Simulation summary

We ran r²SCAN on monoclinic Ba2CaB2O6 (C2/m) and found that its wavenumber of the most intense Raman band is 79 1/cm, its Raman peak area percent (strongest line) is 29, its Raman efficiency of the strongest peak is 45 ×10⁻⁹ per cm per sr, its total Raman scattering efficiency S is 150 ×10⁻⁹ per cm per sr and its Tr(ε_∞)/3 is 3.22. When monoclinic indium selenide (In2Se5) (Cc) is calculated with r²SCAN+rVV10 and r²SCAN, the wavenumber of the most intense Raman band is 229 1/cm, the Raman peak area percent (strongest line) is 17, the Raman efficiency of the strongest peak is 5400 ×10⁻⁹ per cm per sr, the total Raman scattering efficiency S is 32000 ×10⁻⁹ per cm per sr and the Tr(ε_∞)/3 is 7.71. When Ag2ZnSiO4 (Pc) is calculated with r²SCAN, the wavenumber of the most intense Raman band is 856 1/cm, the Raman peak area percent (strongest line) is 52, the Raman efficiency of the strongest peak is 130 ×10⁻⁹ per cm per sr, the total Raman scattering efficiency S is 250 ×10⁻⁹ per cm per sr and the Tr(ε_∞)/3 is 4.04. We ran r²SCAN on hexagonal strontium zinc fluoride (Sr4Zn3F14) (P-62m) and found that its wavenumber of the most intense Raman band is 191 1/cm, its Raman peak area percent (strongest line) is 19, its Raman efficiency of the strongest peak is 7.6 ×10⁻⁹ per cm per sr, its total Raman scattering efficiency S is 39 ×10⁻⁹ per cm per sr and its Tr(ε_∞)/3 is 2.33. We ran r²SCAN on Li7SbO6 (R3) and found that its wavenumber of the most intense Raman band is 700 1/cm, its Raman peak area percent (strongest line) is 38, its Raman efficiency of the strongest peak is 60 ×10⁻⁹ per cm per sr, its total Raman scattering efficiency S is 160 ×10⁻⁹ per cm per sr and its Tr(ε_∞)/3 is 2.98. We ran r²SCAN on monoclinic silver mercury vanadium oxide (AgHgVO4) (C2) and found that its wavenumber of the most intense Raman band is 853 1/cm, its Raman peak area percent (strongest line) is 13, its Raman efficiency of the strongest peak is 490 ×10⁻⁹ per cm per sr, its total Raman scattering efficiency S is 3900 ×10⁻⁹ per cm per sr and its Tr(ε_∞)/3 is 5.05. When cubic iron titanium telluride (FeTiTe) (F-43m) is calculated with r²SCAN, the wavenumber of the most intense Raman band is 268 1/cm, the Raman peak area percent (strongest line) is 65, the Raman efficiency of the strongest peak is 6800 ×10⁻⁹ per cm per sr, the total Raman scattering efficiency S is 10000 ×10⁻⁹ per cm per sr and the Tr(ε_∞)/3 is 19.22. When hexagonal potassium rhenium hydride (K2ReH9) (P-62m) is calculated with r²SCAN, the wavenumber of the most intense Raman band is 2069 1/cm, the Raman peak area percent (strongest line) is 32, the Raman efficiency of the strongest peak is 270 ×10⁻⁹ per cm per sr, the total Raman scattering efficiency S is 830 ×10⁻⁹ per cm per sr and the Tr(ε_∞)/3 is 2.69. We ran r²SCAN on monoclinic SrSi7N10 (Pc) and found that its wavenumber of the most intense Raman band is 94 1/cm, its Raman peak area percent (strongest line) is 11, its Raman efficiency of the strongest peak is 17 ×10⁻⁹ per cm per sr, its total Raman scattering efficiency S is 150 ×10⁻⁹ per cm per sr and its Tr(ε_∞)/3 is 3.94. When tetragonal Pr4Na5Si4O16F (I-4) is calculated with r²SCAN, the wavenumber of the most intense Raman band is 830 1/cm, the Raman peak area percent (strongest line) is 17, the Raman efficiency of the strongest peak is 27 ×10⁻⁹ per cm per sr, the total Raman scattering efficiency S is 160 ×10⁻⁹ per cm per sr and the Tr(ε_∞)/3 is 3.01. We ran r²SCAN on rhombohedral magnesium palladium fluoride (MgPdF6) (R-3) and found that its wavenumber of the most intense Raman band is 607 1/cm, its Raman peak area percent (strongest line) is 43, its Raman efficiency of the strongest peak is 470 ×10⁻⁹ per cm per sr, its total Raman scattering efficiency S is 1100 ×10⁻⁹ per cm per sr and its Tr(ε_∞)/3 is 2.80. We ran r²SCAN+rVV10 and r²SCAN on orthorhombic ordered Ga0.5Al0.5PS4 (P222) and found that its wavenumber of the most intense Raman band is 423 1/cm, its Raman peak area percent (strongest line) is 33, its Raman efficiency of the strongest peak is 530 ×10⁻⁹ per cm per sr, its total Raman scattering efficiency S is 1600 ×10⁻⁹ per cm per sr and its Tr(ε_∞)/3 is 3.97. We ran r²SCAN on monoclinic ordered CuGaTe0.5S1.5 (C2) and found that its wavenumber of the most intense Raman band is 297 1/cm, its Raman peak area percent (strongest line) is 32, its Raman efficiency of the strongest peak is 5500 ×10⁻⁹ per cm per sr, its total Raman scattering efficiency S is 17000 ×10⁻⁹ per cm per sr and its Tr(ε_∞)/3 is 8.56. We ran r²SCAN on monoclinic CsMoO11N3 (C2) and found that its wavenumber of the most intense Raman band is 91 1/cm, its Raman peak area percent (strongest line) is 8, its Raman efficiency of the strongest peak is 59 ×10⁻⁹ per cm per sr, its total Raman scattering efficiency S is 700 ×10⁻⁹ per cm per sr and its Tr(ε_∞)/3 is 2.50. When triclinic AlSrSi5O2N7 (P1) is calculated with r²SCAN, the wavenumber of the most intense Raman band is 58 1/cm, the Raman peak area percent (strongest line) is 20, the Raman efficiency of the strongest peak is 29 ×10⁻⁹ per cm per sr, the total Raman scattering efficiency S is 140 ×10⁻⁹ per cm per sr and the Tr(ε_∞)/3 is 3.61. When orthorhombic hafnium tin oxide (HfSnO4) (Cmmm) is calculated with r²SCAN, the wavenumber of the most intense Raman band is 624 1/cm, the Raman peak area percent (strongest line) is 35, the Raman efficiency of the strongest peak is 82 ×10⁻⁹ per cm per sr, the total Raman scattering efficiency S is 240 ×10⁻⁹ per cm per sr and the Tr(ε_∞)/3 is 4.18. We ran r²SCAN on orthorhombic calcium gallium rhodium oxide (Ca2GaRhO5) (Cmc21) and found that its wavenumber of the most intense Raman band is 608 1/cm, its Raman peak area percent (strongest line) is 21, its Raman efficiency of the strongest peak is 260 ×10⁻⁹ per cm per sr, its total Raman scattering efficiency S is 1200 ×10⁻⁹ per cm per sr and its Tr(ε_∞)/3 is 4.95. We ran r²SCAN on orthorhombic barium hafnium fluoride (BaHfF6) (Cmme) and found that its wavenumber of the most intense Raman band is 565 1/cm, its Raman peak area percent (strongest line) is 36, its Raman efficiency of the strongest peak is 19 ×10⁻⁹ per cm per sr, its total Raman scattering efficiency S is 53 ×10⁻⁹ per cm per sr and its Tr(ε_∞)/3 is 2.41. We ran r²SCAN on tetragonal ordered Hg0.5Cd0.25Zn0.25S (I-42m) and found that its wavenumber of the most intense Raman band is 296 1/cm, its Raman peak area percent (strongest line) is 23, its Raman efficiency of the strongest peak is 630 ×10⁻⁹ per cm per sr, its total Raman scattering efficiency S is 2800 ×10⁻⁹ per cm per sr and its Tr(ε_∞)/3 is 7.25. We ran r²SCAN on L-Mg2NF and found that its wavenumber of the most intense Raman band is 320 1/cm, its Raman peak area percent (strongest line) is 51, its Raman efficiency of the strongest peak is 110 ×10⁻⁹ per cm per sr, its total Raman scattering efficiency S is 220 ×10⁻⁹ per cm per sr and its Tr(ε_∞)/3 is 3.43. We ran r²SCAN on tetragonal calcium gold oxide (CaAu2O4) (I41/a) and found that its wavenumber of the most intense Raman band is 499 1/cm, its Raman peak area percent (strongest line) is 70, its Raman efficiency of the strongest peak is 1800 ×10⁻⁹ per cm per sr, its total Raman scattering efficiency S is 2600 ×10⁻⁹ per cm per sr and its Tr(ε_∞)/3 is 6.12. When monoclinic AlCuSeS (Cc) is calculated with r²SCAN, the wavenumber of the most intense Raman band is 258 1/cm, the Raman peak area percent (strongest line) is 50, the Raman efficiency of the strongest peak is 1200 ×10⁻⁹ per cm per sr, the total Raman scattering efficiency S is 2400 ×10⁻⁹ per cm per sr and the Tr(ε_∞)/3 is 6.47. We ran r²SCAN on Heusler Ni2NbGa (Fm-3m) and found that its wavenumber of the most intense Raman band is 129 1/cm. We ran r²SCAN+rVV10 and r²SCAN on tetragonal ordered Ba0.2Sr0.8Te (I4/mmm) and found that its wavenumber of the most intense Raman band is 77 1/cm, its Raman peak area percent (strongest line) is 33, its Raman efficiency of the strongest peak is 4.6 ×10⁻⁹ per cm per sr, its total Raman scattering efficiency S is 14 ×10⁻⁹ per cm per sr and its Tr(ε_∞)/3 is 5.38.